DFT results

compound & space group & theory & remark & result \\
\hline
VTe2 & R3m & r2SCAN+D3(BJ) & - & unit cell volume (hexagonal axes) 231.8 Å³; number of atoms in the cell 9 \\
LiBO2 & Pmc21 & GGA-PBE & - & cell volume 59.04 Å³; number of formula units Z 2; volume per atom 7.380 Å³ \\
Ca3Pb2SnTe6 & C2/m & r2SCANh+SOC & - & cell volume 797.6 Å³; number of atoms in the cell 24 \\
AlTaTiW & P4mm & r²SCAN & - & unit cell volume 65.70 Å³; number of atoms in the cell 4 \\
Ba2CuF2O2 & I4/mmm & r²SCAN & - & unit cell volume (14 atoms) 223.7 Å³; volume per atom 15.98 Å³ \\
Ge11C & P3m1 & GGA-PBEsol & - & unit cell volume (Z = 1) 251.4 Å³; volume per atom 20.95 Å³ \\
BHgMg2N3 & P63/mmc & GAM & - & volume of the conventional unit cell 208.5 Å³; number of atoms in the cell 14 \\
TiSi2O6 & C2 & rigid-ion Morse (force field) & - & cell volume 258.4 Å³; number of formula units Z 2 \\
Co2InTi & Fm-3m & r²SCAN & doubtful & unit cell volume (16 atoms) 221.6 Å³ \\
Al2Ge2La & P-3m1 & GGA-PBEsol & - & unit cell volume 109.7 Å³; number of formula units Z 1; volume per atom 21.95 Å³ \\
AsLu2Te & P3m1 & GGA-PBEsol & - & cell volume (Z = 4) 389.0 Å³ \\
F8GeSc2 & Cc & r2SCAN+rVV10 & - & unit cell volume 693.0 Å³; number of atoms in the cell 44 \\